compound, space group, case, theory, remark, result
CaY3Mg6, P21/m, -, r²SCAN, -, second-order elastic constant C46 12.9 GPa
Fm-3m Cu(100) on I4/mmm Ba4Sb2O(001), -, -, r²SCAN+rVV10, -, d_min (film–substrate) 2.76 Å; interface dipole potential 1.96 eV
FeCoS4, "P2/m, monoclinic", -, HSE06, -, calculated VBM–CBM gap 0.00 eV
La2NiAlO6, R-3, spins alternating (10-10) planes, HSE06, -, calculated VBM–CBM gap 2.40 eV
ScHf3Ti2, P-62m, -, r²SCAN, -, ΔHf 0.04 eV per atom
Ni2Fe5, "C2/m, monoclinic", -, PBEsol, -, calculated density 9.07 g/cc; decomposition energy ΔEd (compound minus competing phases) 109 meV atom⁻¹; DOS(EF) 1.18 per eV per atom
SrTiRuO6, P2, -, r²SCAN, -, mean atomic volume 13.6 A^3/atom
In3SnS6, P21/m, -, r²SCAN+rVV10, -, Fermi-level DOS including spin-orbit effects 0.09 per eV per atom
Cu2SrSiS4, "I-42m, tetragonal", +3.6% (001) biaxial strain, PBEsol, doubtful: two programs disagree under PBEsol, min. optical phonon freq. at Γ (imag. as negative) 33.22 cm-1
Pt3Sb, "I4/mmm, tetragonal", -, HSE06+SOC, -, intrinsic Seebeck coefficient at 300 K -5 μV/K; intrinsic Seebeck coefficient at 600 K -7 μV/K; intrinsic Seebeck coefficient at 900 K -4 μV/K
RhAcBa2O6, "C2/m, monoclinic", -, r²SCAN, -, Vzz at the Ba nucleus -3.09 ×10²¹ V/m²; Ba quadrupolar asymmetry parameter ηQ 0.49; size of the Ba NMR quadrupolar coupling CQ 17.6 MHz; highest-frequency Ba NQR line 9.17 MHz; Vzz at the Rh nucleus 11.2 ×10²¹ V/m²; Rh quadrupolar asymmetry parameter ηQ 0.23
ScLu3O6, "R-3, rhombohedral", "neutral scandium-site vacancy, 3a position, fractional coordinates 0, 0, 0, scandium-rich environment", r²SCAN, -, formation energy before relaxation 15.05 eV; net moment change 1 μB